First-principles data

YInO₃ in Pnma, no. 62
functional: HSE06
total spin moment: 0.00 μB/formula unit

BaPtSn3 in Cmmm
functional: r2SCAN+rVV10
total spin moment: 0.00 μB/formula unit

Mg2ZnTe3 in Cmc21
functional: r²SCAN
total spin moment: 0.00 μB/formula unit

Pd8GaGe2 in C2/m
functional: r²SCAN
total spin moment: 0.00 μB/formula unit

MnMgGe in I4mm, no. 107
functional: SCAN+rVV10
remark: another spin order may be lower
total spin moment: 2.89 μB/formula unit

Li₃VO₄ in P4̄3m, no. 215
functional: r²SCAN
total spin moment: 0.00 μB/formula unit

Ac₃Pd₁₂ThS₁₆ in Fm3̄, no. 202
functional: r²SCAN
total spin moment: 0.00 μB/formula unit

Sc5Ni2Bi in P4/mmm
functional: r2SCAN+rVV10
total spin moment: 2.59 μB/formula unit

4H-BaRhO3 in P63/mmc
functional: r²SCAN
total spin moment: 1.0 μB/formula unit

Ni2Bi3 in P63/mmc
functional: r²SCAN
total spin moment: 0.00 μB/formula unit

Ti6Nb2CN7 in Imm2
functional: r²SCAN
total spin moment: 0.00 μB/formula unit

CaMg₂Cd in Cmcm, no. 63
functional: r²SCAN
total spin moment: 0.00 μB/formula unit

Co₄SiSb₂ in P6₃/mmc, no. 194
functional: r²SCAN
total spin moment: 0.00 μB/formula unit

DyFeRuSiC in Amm2, no. 38
functional: r²SCAN
remark: 4f moments left out
total spin moment: 0.00 μB/formula unit

Sn₂IrO₆ in P2₁/c, no. 14
functional: r2SCAN+rVV10
remark: the magnetic order is undecided
total spin moment: 0.12 μB/formula unit

Rb₂MgNp₃O₁₂ in C2/m, no. 12
functional: r2SCAN+U
total spin moment: 1.00 μB/formula unit

kagome FeGe
functional: r²SCAN
remark: in its own antiferromagnetic order
total spin moment: 0.00 μB/formula unit

LiNiScAsO₆ in R3, no. 146
functional: r2SCAN+U
remark: the magnetic order is undecided
total spin moment: 1.0 μB/formula unit

NiFe in R3̄m, no. 166
functional: GGA-PBEsol
total spin moment: 3.21 μB/formula unit

CaBe₂P₂ in P3̄m1, no. 164
functional: HSE06
total spin moment: 0.00 μB/formula unit

YAgAl₂ in Cmcm, no. 63
functional: r²SCAN
total spin moment: 0.00 μB/formula unit

Zr₅Hg₂Tl₂C₂N₂ in P3̄m1, no. 164
functional: r²SCAN
total spin moment: 0.00 μB/formula unit

B19 TiPd in Pmma, no. 51
functional: r2SCAN+D3
remark: in its own antiferromagnetic order
total spin moment: 0.00 μB/formula unit

KRbCoF6 in F-43m
functional: GGA-PBEsol
remark: another spin order may be lower
total spin moment: 1.00 μB/formula unit